formula	space group	theory	result
KSmP2S6	P21	DFT (r2SCAN)	α_e 3.31; E_b (electron polaron) 90 meV; m*_pol (electron) 4.8 m0; effective LO phonon energy ħω_LO 26 meV
GaCdSbTe	R3m, rhombohedral	r2SCAN+rVV10 and r2SCAN	α_e 0.060; E_b (electron polaron) 1.3 meV; m*_pol (electron) 0.031 m0; α_h 0.179; polaron binding energy for holes 4.0 meV; m* (hole polaron) 0.33 m0
Pb(OH)I	Pnma	DFT (r2SCAN)	α_e 3.25; E_b (electron polaron) 64 meV; m*_pol (electron) 1.3 m0; effective LO phonon energy ħω_LO 19 meV
Ba2YInSe5	Cmc21	r2SCAN+rVV10 and r2SCAN	α_e 1.12; E_b (electron polaron) 25 meV; m*_pol (electron) 0.30 m0; α_h 2.06; polaron binding energy for holes 47 meV; m* (hole polaron) 1.3 m0
AlK3Cs6Sb4	P6_3/mmc, hexagonal	r2SCAN+rVV10 and r2SCAN	α_e 1.40; E_b (electron polaron) 18 meV; α_h 2.46; polaron binding energy for holes 32 meV; m* (hole polaron) 1.9 m0
CdSiAsP	Cc, monoclinic	DFT (r2SCAN)	α_e 0.237; E_b (electron polaron) 8.0 meV; m*_pol (electron) 0.37 m0; α_h 0.213; polaron binding energy for holes 7.1 meV; m* (hole polaron) 0.25 m0
NbRb3S4	Pnma, orthorhombic	r2SCAN+rVV10 and r2SCAN	α_e 6.78; α_h 6.45; effective LO phonon energy ħω_LO 18 meV
CaTe3O8	C2/c, monoclinic	DFT (r2SCAN)	α_e 1.82; E_b (electron polaron) 116 meV; m*_pol (electron) 0.68 m0; effective LO phonon energy ħω_LO 63 meV
InGa7N8	Cm	DFT (r2SCAN)	α_e 0.404; E_b (electron polaron) 36 meV; m*_pol (electron) 0.18 m0; α_h 1.18; polaron binding energy for holes 105 meV; m* (hole polaron) 2.0 m0
C4H9NaO7	P-1, triclinic	r2SCAN+rVV10 and r2SCAN	α_e 7.65; effective LO phonon energy ħω_LO 54 meV
Li12Na3CsGe4O16	I4/m, tetragonal	DFT (r2SCAN)	α_e 3.27; E_b (electron polaron) 173 meV; m*_pol (electron) 1.0 m0; α_h 8.29; effective LO phonon energy ħω_LO 51 meV
strontium stannate	R-3, rhombohedral	DFT (r2SCAN)	α_e 1.74; E_b (electron polaron) 108 meV; m*_pol (electron) 0.52 m0; α_h 4.70; polaron binding energy for holes 307 meV; effective LO phonon energy ħω_LO 61 meV
SnCd2SiAs4	I-4, tetragonal	r2SCAN+rVV10 and r2SCAN	α_e 0.070; E_b (electron polaron) 1.8 meV; m*_pol (electron) 0.048 m0; α_h 0.187; polaron binding energy for holes 4.9 meV; effective LO phonon energy ħω_LO 26 meV
KHo(CO3)2	C2/c	DFT (r2SCAN)	α_e 4.80; E_b (electron polaron) 263 meV; m*_pol (electron) 4.7 m0; α_h 8.22; effective LO phonon energy ħω_LO 52 meV
KLiSe	P4/nmm	DFT (r2SCAN)	α_e 1.74; E_b (electron polaron) 50 meV; m*_pol (electron) 0.41 m0; effective LO phonon energy ħω_LO 28 meV
SbO2F	C2/c	DFT (r2SCAN)	α_e 2.04; E_b (electron polaron) 126 meV; m*_pol (electron) 0.77 m0; α_h 7.80; effective LO phonon energy ħω_LO 60 meV